Simulation summary

According to r2SCAN, Zn2Mg2S3Se (No. 160) (constrained to the Cd2Zn2S3Se lattice) has an average nearest-neighbour interatomic distance of 2.444 Å and an average Mg-site bond length (4 nearest neighbors) of 2.486 Å.

At the r2SCAN level, Tl2CaTe4 (No. 66) (constrained to the CaIn2Te4 lattice) shows an average nearest-neighbour interatomic distance of 2.933 Å and an average Tl-site bond length (4 nearest neighbors) of 2.912 Å.

At the r2SCAN+rVV10 level, a 2D slab of CrPO5 (No. 85) (2-layer slab) shows an average nearest-neighbour interatomic distance of 1.533 Å, a separation of the outermost nuclei along the surface normal of 10.30 Å and an average layer spacing d_avg of 4.531 Å.

According to PBEsol, SrSiF6 (No. 148) (constrained to the SrGeF6 lattice) has an average nearest-neighbour interatomic distance of 1.788 Å and an average Si-site bond length (6 nearest neighbors) of 1.699 Å.

According to r2SCAN, AgMgRbTe2 (No. 119) (uniaxial ε_[001] = +1%, ε⊥ = 0) has an average nearest-neighbour interatomic distance of 3.070 Å, a shortest Te–neighbor distance in the first coordination shell of 2.862 Å and a longest Te–X distance (X = first-shell neighbor) of 2.862 Å.

According to r2SCAN, AlCoMn2 (No. 216) (strained +3% in shear between [110] and [001]) has an average nearest-neighbour interatomic distance of 2.513 Å, a shortest Co–neighbor distance in the first coordination shell of 2.506 Å and a longest Co–X distance (X = first-shell neighbor) of 2.611 Å.

According to HSE06, Cu2MgSiSeTe3 (No. 8) (+2.25% biaxial strain parallel to (001), zero out-of-plane strain) has an average nearest-neighbour interatomic distance of 2.502 Å, a shortest Se–neighbor distance in the first coordination shell of 2.338 Å and a longest Se–X distance (X = first-shell neighbor) of 2.674 Å.

At the HSE06 level, the K3F2Br(010) surface (No. 71) (film thickness 13.1 Å) shows an average nearest-neighbour interatomic distance of 2.707 Å, a z_max − z_min of the slab's atomic positions of 10.61 Å and a min. internuclear distance of 2.527 Å.

At the r2SCAN level, the Pt4RhV5(110) surface (No. 123) (film thickness 5.7 Å) shows an average nearest-neighbour interatomic distance of 2.614 Å, a z_max − z_min of the slab's atomic positions of 3.732 Å and a min. internuclear distance of 2.523 Å.

According to r2SCAN, SrCoCuZn (R3m) (on the lattice of SrPdCuZn) has an average nearest-neighbour interatomic distance of 2.625 Å and an average Co-site bond length (6 nearest neighbors) of 2.553 Å.

According to r2SCAN, HgIr7 (No. 225) (-1.5% biaxial strain parallel to (111), zero out-of-plane strain) has an average nearest-neighbour interatomic distance of 2.723 Å, a shortest Hg–neighbor distance in the first coordination shell of 2.723 Å and a longest Hg–X distance (X = first-shell neighbor) of 2.751 Å.

According to r2SCAN, NiPt2Co3 (No. 156) (constrained to the Ru3Pt2Ni lattice) has an average nearest-neighbour interatomic distance of 2.604 Å and an average Co-site bond length (12 nearest neighbors) of 2.665 Å.

At the r2SCAN level, Pt4TaLa2Si3 (No. 115) (constrained to the Ca2TaPt4Si3 lattice) shows an average nearest-neighbour interatomic distance of 2.608 Å and an average La-site bond length (16 nearest neighbors) of 3.258 Å.

According to r2SCAN, CuPTe3 (No. 136) (-2.25% biaxial strain parallel to (001), zero out-of-plane strain) has an average nearest-neighbour interatomic distance of 2.528 Å, a shortest Te–neighbor distance in the first coordination shell of 2.511 Å and a longest Te–X distance (X = first-shell neighbor) of 2.642 Å.

According to r2SCAN, PtAu2Zn (P4/mmm) (on the lattice of NiAu2Zn) has an average nearest-neighbour interatomic distance of 2.723 Å and an average Pt-site bond length (12 nearest neighbors) of 2.749 Å.

At the r2SCAN level, HfCdO3 (No. 148) (constrained to the ZnHfO3 lattice) shows an average nearest-neighbour interatomic distance of 2.005 Å and an average Cd-site bond length (6 nearest neighbors) of 2.231 Å.